Computed values

[EAM (force field)] Fe₇Ni in C2/m, #12: unit cell volume (Z = 2) = 183.9 Å³
[DFT (r2SCAN)] CdTl₃ in Pm3̄m, #221: unit cell volume (4 atoms) = 112.8 Å³, volume per atom = 28.19 Å³
[MACE-MPA-0 (machine-learned potential)] Ga₂PBi in R3m, #160: unit cell volume (hexagonal axes) = 321.1 Å³, number of formula units Z = 3
[DFT (r2SCAN)] Ac₆TaO₁₂ in R3̄, #148: unit cell volume (hexagonal axes) = 1006 Å³, number of atoms in the cell = 57
[DFT (r2SCAN)] Pt₃Ag₂ in Cmc2₁, #36: unit cell volume (40 atoms) = 640.4 Å³
[r2SCAN+rVV10] CsPb in I4₁/acd, #142: unit cell volume (64 atoms) = 2995 Å³
[DFT (r2SCAN)] CaZnO₂ in I4₁/amd, #141: unit cell volume = 190.4 Å³, number of atoms in the cell = 16
[MS-B86bl] SrAuCuGe₂ in I4̄m2, #119: unit cell volume = 200.6 Å³, number of formula units Z = 2
[HSEsol] MgYPt4 in F-43m: unit cell volume = 417.8 Å³, number of atoms in the cell = 24
[DFT (r2SCAN)] Bi2MgGeO6 in R3: unit cell volume (hexagonal axes) = 362.4 Å³, number of formula units Z = 3
[DFT (r2SCAN)] MgTi in Cmme: unit cell volume = 155.5 Å³, number of formula units Z = 4
[PET-OMat-S+D3(BJ) (machine-learned potential)] ordered In₀.₅Ga₀.₅Se in P6₃mc, #186: unit cell volume (8 atoms) = 215.7 Å³
[DFT (PBE)] LiCuPO₄ in R3̄, #148 (remark: not the ground state): unit cell volume (hexagonal axes, Z = 6) = 484.1 Å³
[DFT-LDA] La₂Ag₄PbGa in R3̄m, #166: unit cell volume (hexagonal axes, Z = 3) = 515.9 Å³
[DFT (r2SCAN)] Mg₂Hg₃Te₄Se in I4̄m2, #119: unit cell volume = 662.4 Å³, number of atoms in the cell = 20, volume per atom = 33.12 Å³
[DFT (PBEsol)] PdB in Pnma, #62: unit cell volume = 81.43 Å³, number of atoms in the cell = 8
[r2SCAN+rVV10] NaErMgCl6 in P-31c: unit cell volume (18 atoms) = 445.3 Å³
[DFT (r2SCAN)] TiCoH in Pmma, #51: unit cell volume = 57.60 Å³, number of formula units Z = 2, volume per atom = 9.600 Å³
[DFT-LDA] half-Heusler ZrIrAs in F4̄3m, #216: unit cell volume (Z = 4) = 221.4 Å³
[DFT (r2SCAN)] BeAg₂GeTe₄ in Ama2, #40: unit cell volume = 928.8 Å³, number of formula units Z = 4
[hybrid DFT (HSE06)] Cd₅OSe₄ in I4̄m2, #119: unit cell volume = 514.6 Å³, number of atoms in the cell = 20
[hybrid DFT (HSE06)] Mg₆HfO₈ in Fm3̄m, #225: unit cell volume = 628.2 Å³, number of atoms in the cell = 60
[PET-OMat-S (machine-learned potential)] AgLiTe in Pnma, #62: unit cell volume = 291.9 Å³, number of atoms in the cell = 12
[DFT (r2SCAN)] ScWTcOs in F4̄3m, #216: unit cell volume (16 atoms) = 248.8 Å³, volume per atom = 15.55 Å³
[HISS] Mg₂Cu₃Si in R3̄m, #166: unit cell volume (hexagonal axes, 18 atoms) = 256.8 Å³, volume per atom = 14.26 Å³
[WC] SnTe₂ in P3̄m1, #164: unit cell volume (3 atoms) = 90.35 Å³
[r2SCAN+U] Gd7LuV8F48 in Fm-3m: unit cell volume (256 atoms) = 4564 Å³
[PET-OMAD-S (machine-learned potential)] Tl₂SbBi in P4/mmm, #123: unit cell volume = 116.2 Å³, number of atoms in the cell = 4
[DFT (r2SCAN)] RhIr8Pt in P4/m: unit cell volume = 142.5 Å³, number of formula units Z = 1
[r2SCAN+rVV10] M-SbOF: unit cell volume = 773.3 Å³, number of formula units Z = 16
[DFT (r2SCAN)] Th₂BiPTe₂ in P4̄m2, #115: unit cell volume = 173.7 Å³, number of formula units Z = 1
[DFT (PBEsol)] Ca₂MgHf₉N₃ in P3̄m1, #164: unit cell volume = 273.5 Å³, number of atoms in the cell = 15